Calculated properties

## Fe2ClF5 (C2, no. 5)
r²SCAN+U results
unit cell volume (Z = 2): 215.7 Å³

## radium indium bromide (RaIn2Br6) (R3, no. 146)
PET-MAD-S 1.6+D3(BJ) (machine-learned potential) results
unit cell volume (hexagonal axes, Z = 3): 1034 Å³

## BaSr3Sb4O14 (Amm2)
DFT (r2SCAN) results
unit cell volume (44 atoms): 630.8 Å³

## lead cadmium tin telluride (Pb2CdSnTe4) (Imm2, no. 44)
DFT (r2SCAN) results
unit cell volume (32 atoms): 1045 Å³

## La2AsTe (P4/mmm, no. 123)
SevenNet-0 (machine-learned potential) results
unit cell volume (Z = 1): 126.8 Å³

## HfAuMg2 (F-43m)
DFT (r2SCAN) results
unit cell volume: 305.0 Å³
number of atoms in the cell: 16

## rubidium indium molybdate (P-3m1, no. 164)
DFT (PBEsol) results
unit cell volume: 225.9 Å³
number of atoms in the cell: 12

## BaPdSi (P213)
DFT (PBEsol) results
unit cell volume: 291.2 Å³
number of formula units Z: 4

## rhenium ruthenium zinc phosphide (Re2RuZn2P3) (P21/m, no. 11)
r²SCAN+rVV10 results
unit cell volume (16 atoms): 235.7 Å³

## Si2BP (I212121, no. 24)
DFT (r2SCAN) results
unit cell volume (16 atoms): 246.2 Å³
volume per atom: 15.39 Å³

## AlB3N3As (P3m1, no. 156)
GFN1-xTB (tight binding) results
unit cell volume (8 atoms): 70.21 Å³
volume per atom: 8.776 Å³

## LaRhPt intermetallic (P-6m2, no. 187)
DFT (r2SCAN) results
unit cell volume (3 atoms): 66.87 Å³

## Ru2NiCu5 intermetallic (P3m1, no. 156)
PET-OMat-S (machine-learned potential) results
unit cell volume (Z = 1): 99.05 Å³

## tantalum vanadium nitride (TaV2N3) (R32, no. 155)
DFT (r2SCAN) results
unit cell volume (hexagonal axes): 168.0 Å³
number of formula units Z: 3
volume per atom: 9.333 Å³

## AcPd2Ga2 intermetallic (I4/mmm, no. 139)
DFT (r2SCAN) results
unit cell volume: 207.6 Å³
number of formula units Z: 2

## Pt3PdCo4 intermetallic (P4mm, no. 99)
EAM (force field) results
unit cell volume: 103.4 Å³
number of atoms in the cell: 8

## HfNi4P2 (P42/mnm)
DFT (PBEsol) results
unit cell volume: 164.9 Å³
number of formula units Z: 2

## Nb2GeSe2 (R-3m, no. 166)
rev-vdW-DF2 results
unit cell volume (hexagonal axes, Z = 3): 308.9 Å³

## Ti2MoNi intermetallic (P4/mmm, no. 123)
DFT (r2SCAN) results
unit cell volume (Z = 1): 57.84 Å³

## BaZnInSn (R3m)
DFT (r2SCAN) results
unit cell volume (hexagonal axes): 364.3 Å³
number of atoms in the cell: 12

## CsGaGe4Se10 (I-4, no. 82)
r²SCAN+rVV10 results
unit cell volume (Z = 2): 1168 Å³

## yttrium zirconium nitride (YZr5N6) (P-3m1, no. 164)
DFT (r2SCAN) results
unit cell volume: 148.8 Å³
number of formula units Z: 1

## potassium trichlorostannate (Pnma, no. 62)
r²SCAN+rVV10 results
unit cell volume: 550.6 Å³
number of atoms in the cell: 20

## ordered MgS0.25Te0.75 (Pmm2, no. 25)
DFT (PBEsol) results
unit cell volume: 242.0 Å³
number of atoms in the cell: 8

## europium hafnium oxide (EuHfO3) (I4/mcm, no. 140)
DFT (r2SCAN) results
unit cell volume (Z = 4): 271.2 Å³

## manganese iron indium oxide (MnFeIn2O6) (P1, no. 1)
r²SCAN+U results
unit cell volume (Z = 1): 113.8 Å³
volume per atom: 11.38 Å³

## SnSi5C3Ge3 (P3m1, no. 156)
PET-OMat-S (machine-learned potential) results
unit cell volume: 200.4 Å³
number of atoms in the cell: 12

## lanthanum cobalt nickel selenide (La2CoNiSe6) (R-3, no. 148)
MACE-MPA-0 (machine-learned potential) results
unit cell volume (hexagonal axes): 647.8 Å³
number of formula units Z: 3

## TaRh intermetallic (Pnma, no. 62)
rev-vdW-DF2 results
unit cell volume (8 atoms): 127.2 Å³

## ZrPdAl intermetallic (P-62m, no. 189)
DFT (r2SCAN) results
unit cell volume: 159.3 Å³
number of formula units Z: 3

## PdAuIn2 intermetallic (P-3m1, no. 164)
HSE12 results
unit cell volume (4 atoms): 85.57 Å³

## Ba5SrMg2Si4O16 (C2/m, no. 12)
DFT (r2SCAN) results
unit cell volume: 785.1 Å³
number of atoms in the cell: 56
volume per atom: 14.02 Å³